Simulation summary

HfTaNbIr (F-43m) / r2SCAN / cell volume (16 atoms): 276.1 Å³ / volume per atom: 17.25 Å³
ScB3N4 (P-43m) / PET-MAD-S 1.6 (machine-learned potential) / unit-cell volume: 62.78 Å³ / number of formula units Z: 1 / volume per atom: 7.848 Å³
ordered WS1.5Te0.5 (Imm2) / PBE+D3(BJ) / conventional cell volume: 461.8 Å³ / number of atoms in the cell: 24 / volume per atom: 19.24 Å³
BaAg2SnS4 (I222) / PBEsol / conventional cell volume (Z = 2): 387.5 Å³
W2C (Pnnm) / r2SCAN / volume of the conventional unit cell: 74.58 Å³ / number of formula units Z: 2 / volume per atom: 12.43 Å³
Ga2AlN2Sb (P63mc) / rev-vdW-DF2 / conventional cell volume: 196.4 Å³ / number of formula units Z: 2 / volume per atom: 16.37 Å³
YAlI4 (C2/m) / rVV10 / unit cell volume (Z = 2): 486.2 Å³
Mn2TiSe6 (P-3m1) / r2SCAN+rVV10 / volume of the unit cell (9 atoms): 192.5 Å³ / volume per atom: 21.39 Å³
CsTaCl3 (P6_3/mmc) / PET-OMat-S (machine-learned potential) / unit cell volume (Z = 2): 288.0 Å³ / volume per atom: 28.80 Å³
MnSn2TaO8 (Imm2) / MACE-MPA-0 (machine-learned potential) / unit-cell volume: 581.3 Å³ / number of formula units Z: 4
Li2ZnIn2Se4S (Cm) / PBEsol / volume of the conventional unit cell: 485.6 Å³ / number of formula units Z: 2
TaZn2 (Fd-3m) / r2SCAN / unit cell volume: 348.7 Å³ / number of atoms in the cell: 24 / volume per atom: 14.53 Å³